With r2SCAN+rVV10, we obtain for LaGaSi (space group I41md) a density of 5.90 g/cm³, an energy above competing phases of -16 meV/atom, a cohesive energy of 4.85 eV/atom and a states at Fermi level of 0.24 per eV per atom.